r²SCAN run on rhombohedral ScAl(BO3)2 (space group R-3) finished: ΔE_hull = 2 meV per atom, cohesive energy per atom = 6.82 eV atom⁻¹, ρ = 3.53 g cm⁻³